r²SCAN shifted to the HSE06 gap + spin-orbit coupling gives bismuth octaborate (Bi2B8O15) in #2 a principal index of refraction at λ = 589 nm with vibration direction 39° from c of 1.71, an index of refraction at 589 nm along a principal axis tilted 48° from a of 1.75 and a refractive index n at 13° from [010] (λ = 589 nm) of 1.82.